- Cr₃SbS₆ (R3, rhombohedral): r²SCAN total magnetic moment per formula unit 9.0 μB
- Pr₄W₈Si₈C₃ (P4/mmm, tetragonal): r²SCAN (remark: 4f moments left out) total magnetic moment per formula unit 0.00 μB
- LiClF₂ (C2/c, monoclinic): r²SCAN+rVV10 total magnetic moment per formula unit 0.00 μB
- FeNi₅ (C2/m, monoclinic): r²SCAN total magnetic moment per formula unit 6.31 μB
- Li₆Sr₂PbO₆ (R3̄, rhombohedral): r²SCAN total magnetic moment per formula unit 0.00 μB
- Sc₂Mo (C2/m, monoclinic): r²SCAN total magnetic moment per formula unit 0.00 μB
- Hg2Cd3Se3S2 (C222): r²SCAN+rVV10 total magnetic moment per formula unit 0.00 μB
- CaZn (Cmcm, orthorhombic): r²SCAN+rVV10 total magnetic moment per formula unit 0.00 μB
- Ag₂In₂TeS₃ (C2, monoclinic): r²SCAN total magnetic moment per formula unit 0.00 μB
- Pd₂Cd₃In₂ (Ibam, orthorhombic): r²SCAN total magnetic moment per formula unit 0.00 μB
- Cr2TiO6 (P42/mnm): r²SCAN total magnetic moment per formula unit 4.00 μB
- RaPtAsO₆ (P312, trigonal): r²SCAN total magnetic moment per formula unit 1.00 μB
- YScMn₂CSi₂ (Cm, monoclinic): r²SCAN total magnetic moment per formula unit 3.22 μB
- GeVCSn (P3m1, trigonal): GGA-PBEsol (remark: not the ground state) total magnetic moment per formula unit 1.29 μB
- CoGa (P213): GGA-PBEsol (remark: the magnetic order is undecided) total magnetic moment per formula unit 0.3 μB
- GdW₁₇S₃₆ (P6̄m2, hexagonal): r²SCAN+rVV10 total magnetic moment per formula unit 0.00 μB
- Ta₄NbGe₃ (I4/mcm, tetragonal): r²SCAN total magnetic moment per formula unit 0.00 μB
- zinc indate (P4₁22, tetragonal): r²SCAN total magnetic moment per formula unit 0.00 μB
- NiV₂Se₄ (P3̄m1, trigonal): r²SCAN+rVV10 total magnetic moment per formula unit 0.00 μB
- Er₃Cu₄Sn₄ (Immm, orthorhombic): GGA-PBE (remark: 4f moments left out) total magnetic moment per formula unit 0.00 μB
- TiWRe (P4mm): r²SCAN total magnetic moment per formula unit 0.00 μB
- GdPt₂Sn (P6₃/mmc, hexagonal): r²SCAN (remark: the magnetic order is undecided) total magnetic moment per formula unit 7.19 μB
- In₂MnSnS₄ (I4̄2m, tetragonal): PBEsol+U total magnetic moment per formula unit 0.00 μB
- CuVMoO₆ (C2/m, monoclinic): r²SCAN+U+rVV10 total magnetic moment per formula unit 0.00 μB